We ran vdW-DF2 on T′-La$_2$PdO$_4$ and found that its unit cell volume (14 atoms) is 227.6 Å³.
When Al$_3$GaN$_4$ (Pm) is calculated with PET-MAD-S 1.6 (machine-learned potential), the unit cell volume is 85.29 Å³ and the number of formula units Z is 1.
When HfTiTaB$_6$ (P6$_3$/mmc) is calculated with r2SCAN, the unit cell volume (18 atoms) is 165.1 Å³.
We ran revPBE on Fe2OSe (R-3m) (remark: not the ground state) and found that its unit cell volume (hexagonal axes, 12 atoms) is 167.5 Å³.
We ran r2SCAN+rVV10 on Tl$_2$F$_3$ (P2$_1$/c) and found that its unit cell volume is 391.0 Å³, its number of atoms in the cell is 20 and its volume per atom is 19.55 Å³.
When Ag2S (Cmce) is calculated with MACE-MPA-0 (machine-learned potential), the unit cell volume (Z = 4) is 232.8 Å³ and the volume per atom is 19.40 Å³.
When ordered BaFeRhSb$_{0.5}$As$_{1.5}$ (C2) is calculated with r2SCAN, the unit cell volume is 431.5 Å³, the number of atoms in the cell is 20 and the volume per atom is 21.58 Å³.
When Lu$_4$Pd$_3$ (I4/mmm) is calculated with r2SCAN, the unit cell volume (14 atoms) is 301.3 Å³ and the volume per atom is 21.52 Å³.
We ran r2SCAN+rVV10 on ScPS$_4$ (C2/m) and found that its unit cell volume (Z = 4) is 542.4 Å³.
We ran r2SCAN+rVV10 on Li$_2$TiTeO$_6$ (Pnn2) and found that its unit cell volume (20 atoms) is 206.6 Å³.
We ran HSEsol on Tl$_{24}$Mg$_3$BeCl$_{32}$ (Pm$\bar{3}$m) and found that its unit cell volume (60 atoms) is 1955 Å³.
When ordered AlP$_{0.5}$As$_{0.5}$ (P$\bar{4}$m2) is calculated with LDA, the unit cell volume is 169.6 Å³ and the number of atoms in the cell is 8.